## Am3GaMnS7 in P6_3, hexagonal
DFT-r2SCAN results
site moments (Am): 5.96 μB